Simulation summary

Co2Sn2Si [P-3m1, #164]; MACE-MPA-0 (machine-learned potential); unit cell volume: 84.39 Å³; number of formula units Z: 1
Ga2SbB2P5 [Cm]; r2SCANh+SOC; unit cell volume: 386.7 Å³; number of formula units Z: 2; volume per atom: 19.33 Å³
Zr2TaC2 [C2/c, #15]; MACE-MPA-0 (machine-learned potential); unit cell volume: 293.0 Å³; number of atoms in the cell: 20; volume per atom: 14.65 Å³
KLa2FeO6 [R-3, #148]; MACE-MPA-0 (machine-learned potential); unit cell volume (hexagonal axes): 450.4 Å³; number of formula units Z: 3
Co4RhAl5 [P4/mmm, #123]; r2SCAN; unit cell volume (Z = 1): 116.5 Å³; volume per atom: 11.65 Å³
ordered Ba0.5Sr0.5TiO3 [Imm2, #44]; rigid-ion Morse (force field) (remark: doubtful); unit cell volume: 249.2 Å³; number of atoms in the cell: 20
FeTi2Si2 [C2/m, #12]; PET-OMat-S (machine-learned potential); unit cell volume (Z = 4): 280.7 Å³
Hg2PCl2 [C2/m]; MS0; unit cell volume (20 atoms): 486.4 Å³